{"formula": "WRuGe₂", "sg": "Fm-3m, no. 225", "xc": "DFT (r2SCAN)", "cell volume (16 atoms) [Å³]": 230.6, "volume per atom [Å³]": 14.42}
{"formula": "Mo₂SSe₃", "sg": "P3m1, no. 156", "xc": "PET-OMAD-S+D3(BJ) (machine-learned potential)", "unit cell volume [Å³]": 108.2, "number of formula units Z": 1}
{"formula": "BaAg₈S₅", "sg": "P2₁/m, no. 11", "xc": "DFT (r2SCAN)", "unit cell volume [Å³]": 1172, "number of atoms in the cell": 56}
{"formula": "RbB2NbO6", "sg": "R-3", "xc": "DFT (PBEsol)", "unit-cell volume (hexagonal axes, Z = 3) [Å³]": 395.6}